First-principles data

## orthorhombic ordered Ba0.5Ca0.5Ga2O4 (No. 44), holes
HSE06 + SOC results
Seebeck coefficient S at T = 300 K and doping concentration 1e+18 cm⁻³: 664 uV/K
Seebeck coefficient S at T = 300 K and doping concentration 1e+19 cm⁻³: 466 uV/K
Seebeck coefficient S at T = 300 K and doping concentration 1e+20 cm⁻³: 272 uV/K
Seebeck coefficient S at T = 300 K and doping concentration 1e+21 cm⁻³: 111 uV/K

## orthorhombic Rb2AgTaS4 (rubidium silver tantalum sulfide) (No. 70), holes
r2SCAN + SOC results
Seebeck coefficient S at T = 300 K and doping concentration 1e+18 cm⁻³: 640 uV/K
Seebeck coefficient S at T = 300 K and doping concentration 1e+19 cm⁻³: 443 uV/K
Seebeck coefficient S at T = 300 K and doping concentration 1e+20 cm⁻³: 250 uV/K
Seebeck coefficient S at T = 300 K and doping concentration 1e+21 cm⁻³: 95 uV/K

## monoclinic CaZnTi2O6 (calcium zinc titanium oxide) (No. 15), holes
HSE06 + SOC results
Seebeck coefficient S at T = 300 K and doping concentration 1e+18 cm⁻³: 659 uV/K
Seebeck coefficient S at T = 300 K and doping concentration 1e+19 cm⁻³: 461 uV/K
Seebeck coefficient S at T = 300 K and doping concentration 1e+20 cm⁻³: 267 uV/K
Seebeck coefficient S at T = 300 K and doping concentration 1e+21 cm⁻³: 104 uV/K

## Hg2CdSeS2 (Cmc21), electrons
HSE06 + SOC results
Seebeck coefficient S at T = 300 K and doping concentration 1e+18 cm⁻³: -180 uV/K
Seebeck coefficient S at T = 300 K and doping concentration 1e+19 cm⁻³: -58 uV/K